DFT results

| Compound | Space group | Method | Result |
|---|---|---|---|
| orthorhombic Ba4(O2)Br6 | Cmc21, #36 | r²SCAN+rVV10 | unit cell volume (Z = 4) 1545 Å³ |
| orthorhombic TlPbI3 (thallium lead iodide) | Cmcm, #63 | PET-OMAD-S (machine-learned potential) | cell volume 791.9 Å³; number of formula units Z 4 |
| tetragonal Zr2Ir | I4/mcm, #140 | PET-MAD-S 1.6 (machine-learned potential) | unit cell volume 244.0 Å³; number of atoms in the cell 12 |
| monoclinic Nb3NiO8 | Cm, #8 | GGA-PBEsol | conventional cell volume 309.6 Å³; number of formula units Z 2; volume per atom 12.90 Å³ |
| NiAs-type CuSn | - | GGA-PBEsol | unit-cell volume 73.17 Å³; number of atoms in the cell 4 |
| L12 Cu3Au | - | PET-OMat-S (machine-learned potential) | unit-cell volume 53.53 Å³; number of formula units Z 1 |
| B2 TiRe | - | r²SCAN | unit-cell volume (Z = 1) 29.89 Å³; volume per atom 14.95 Å³ |
| Cs2GeI4 | Fmm2 | r²SCAN+rVV10 | cell volume V (Z = 4) 1296 Å³; volume per atom 46.28 Å³ |
| rhombohedral InGaSe2 | R3m, #160 | PBE+D3(BJ) | unit cell volume (hexagonal axes) 320.7 Å³; number of formula units Z 3; volume per atom 26.73 Å³ |
| trigonal SrLuPt2Ga2 | P-3m1, #164 | GGA-PBEsol | conventional cell volume (6 atoms) 125.4 Å³ |
| tetragonal CuAlSiTe4 | I-4, #82 | HSE06+D3 | volume of the conventional unit cell 380.4 Å³; number of formula units Z 2 |
| rhombohedral Ba2LaTaS6 | R-3, #148 | r²SCAN+D3(BJ) | unit cell volume (hexagonal axes) 803.8 Å³; number of formula units Z 3 |
| Cu4SnGe | P-6m2 | r²SCAN | unit cell volume 87.12 Å³; number of formula units Z 1 |
| orthorhombic As2SeS2 | Cmc21, #36 | vdW-DF3-opt2 | cell volume V 501.6 Å³; number of formula units Z 4; volume per atom 25.08 Å³ |
| GeSSe | P3m1 | PBE+D3(BJ) | unit cell volume 124.4 Å³; number of atoms in the cell 6 |
| tetragonal TlAlCl4 (thallium tetrachloroaluminate) | I4/mcm, #140 | r²SCAN | cell volume V (Z = 4) 621.3 Å³; volume per atom 25.89 Å³ |
| ferroelectric lithium niobate | - | PET-OMAD-S (machine-learned potential) | unit cell volume (hexagonal axes, 30 atoms) 315.5 Å³; volume per atom 10.52 Å³ |
| LaLuZrGa2 | I-4m2 | r²SCAN | unit cell volume (Z = 2) 248.8 Å³; volume per atom 24.88 Å³ |
| orthorhombic MgV2O4 | Cmcm, #63 | SevenNet-l3i5 (machine-learned potential) | unit cell volume 285.6 Å³; number of atoms in the cell 28 |
| monoclinic K3Ta2AsSe11 | Cc, #9 | r²SCAN | unit cell volume 1967 Å³; number of formula units Z 4 |
| 8H-ZnS | P63mc | r²SCAN | volume of the conventional unit cell 312.8 Å³; number of atoms in the cell 16 |
| tetragonal Nb2Pd9Ga | P4/mmm, #123 | r²SCAN | unit-cell volume (12 atoms) 181.1 Å³; volume per atom 15.09 Å³ |
| tetragonal LaAu2Ge2 | I4/mmm, #139 | r²SCAN | conventional cell volume 209.4 Å³; number of atoms in the cell 10; volume per atom 20.94 Å³ |
| cubic V2CrMn | Fm-3m, #225 | SOGGA11 | volume of the conventional unit cell (Z = 4) 204.7 Å³; volume per atom 12.79 Å³ |